At the DFT-HSE06 level, Gd<sub>2</sub>O<sub>3</sub> in P6/mmm, No. 191 (remark: another spin order may be lower) shows a magnetic moment of 14.0 μB per formula unit.